DFT results

GAM gives Mg2GeSiN4 (I-4, No. 82) a unit cell volume of 181.7 Å³ and a number of formula units Z of 2.
PBEsol gives MoCrMgO6 (Cm, No. 8) a cell volume V (18 atoms) of 238.6 Å³.
HSE06 gives Ba2Sr2Ti2Se5S3 (P1) a unit cell volume of 414.5 Å³ and a number of atoms in the cell of 14.
r2SCAN+rVV10 gives AgSrAs (P63/mmc, No. 194) a unit cell volume of 146.7 Å³, a number of formula units Z of 2 and a volume per atom of 24.45 Å³.
HSE06 gives In4Rh2IrBa (R-3m, No. 166) a unit cell volume (hexagonal axes, 24 atoms) of 542.0 Å³.
PBEsol gives WNb8 (I4/mmm, No. 139) a unit-cell volume (18 atoms) of 310.8 Å³.
r2SCAN+rVV10 gives C18H8Mn2O6 (P21/c, No. 14) a cell volume of 789.5 Å³ and a number of formula units Z of 2.
r2SCAN+rVV10 gives C9H9Cl2N3O3S (P-1) a unit-cell volume (Z = 2) of 589.7 Å³.